formula  space group  theory  energy difference ΔE with respect to the I-42m ordered configuration [meV/atom]
AgHg2InSe4  Ama2  r2SCAN  6.084